Calculated properties

Crystal, Space group, Functional, Result
LuIn3, Pm-3m, LDA, unit cell volume 88.66 Å³; number of atoms in the cell 4
SrWF₆, C2/m, PBEsol, unit cell volume (16 atoms) 231.1 Å³; volume per atom 14.45 Å³
InAlAsP, Pmm2, PBE, unit cell volume 99.33 Å³; number of atoms in the cell 4; volume per atom 24.83 Å³
Pt3RhSe4I2F2, P1, rev-vdW-DF2, unit cell volume 290.8 Å³; number of atoms in the cell 12
Sr₂Au₂CoO₂Se₂, I4/mmm, SevenNet-l3i5 (machine-learned potential), unit cell volume 325.7 Å³; number of atoms in the cell 18
NbO₂, I4₁/amd, PBE, unit cell volume 144.2 Å³; number of formula units Z 4
CsRbHgF₆, P3m1, r2SCAN, unit cell volume (Z = 1) 165.5 Å³; volume per atom 18.39 Å³
GeSi₂, I4₁/amd, PBE, unit cell volume 258.4 Å³; number of formula units Z 4; volume per atom 21.54 Å³
wurtzite BeTe, -, PBE, unit cell volume 91.03 Å³; number of atoms in the cell 4
MnIrTe, F-43m, r2SCAN, unit cell volume 233.5 Å³; number of formula units Z 4; volume per atom 19.46 Å³
Fe₂CoNi, P4/mmm, LDA, unit cell volume 40.13 Å³; number of atoms in the cell 4; volume per atom 10.03 Å³
MgCdHg₂Se₄, Pm, r2SCAN+D3(BJ)-ATM, unit cell volume 225.4 Å³; number of formula units Z 1
CaCdO2, P4/mmm, LDA, unit cell volume 51.21 Å³; number of formula units Z 1
monoclinic NiTi, -, r2SCAN, unit cell volume 54.08 Å³; number of atoms in the cell 4
ZnHgSTe, Pmm2, HSE06, unit cell volume (8 atoms) 216.2 Å³; volume per atom 27.03 Å³
CuAg3O2, R-3m, PBEsol, unit cell volume (hexagonal axes) 289.4 Å³; number of atoms in the cell 18
SiSn, P-6m2, PET-OMat-S+D3(BJ) (machine-learned potential), unit cell volume 108.1 Å³; number of atoms in the cell 4
SrGa₂S₄, I422, PET-MAD-S 1.6 (machine-learned potential), unit cell volume 332.0 Å³; number of atoms in the cell 14; volume per atom 23.72 Å³
Ti₃Si₅C₈, P3m1, r2SCAN, unit cell volume (16 atoms) 181.8 Å³; volume per atom 11.36 Å³
CoCuAs, F-43m, WC, unit cell volume (12 atoms) 164.7 Å³; volume per atom 13.73 Å³
WVSeTe3, P3m1, rev-vdW-DF2, unit cell volume (Z = 1) 144.1 Å³
SrMg₂Cu₂, Fmmm, MS0, unit cell volume 442.1 Å³; number of atoms in the cell 20
UAgAl, P63/mmc, SevenNet-l3i5 (machine-learned potential), unit cell volume 119.6 Å³; number of formula units Z 2
ZrCo₄Al₈, I4/mmm, r2SCAN, unit cell volume (26 atoms) 351.8 Å³
Nb₆Pt₃CuNi₂, C2/m, PET-OMat-S (machine-learned potential), unit cell volume (24 atoms) 374.9 Å³
CeThO₄, R3̄m, r2SCAN, "unit cell volume (hexagonal axes, 18 atoms) 252.7 Å³"
TiWCN, P3m1, PBEsol, unit cell volume 40.19 Å³; number of formula units Z 1
Zn₅Se₄Te, I4̄m2, r2SCAN, unit cell volume (20 atoms) 476.7 Å³; volume per atom 23.84 Å³
MoCrAs3P, Cm, HSEsol, unit cell volume (12 atoms) 175.8 Å³; volume per atom 14.65 Å³
Fe₂As₂O₇, P2₁/c, PBEsol, unit cell volume (Z = 4) 536.8 Å³; volume per atom 12.20 Å³
Zr3Pt2C2, R-3m, r2SCAN, "unit cell volume (hexagonal axes, 21 atoms) 325.9 Å³; volume per atom 15.52 Å³"
SrGeP₂, C2/c, r2SCAN, unit cell volume (64 atoms) 1555 Å³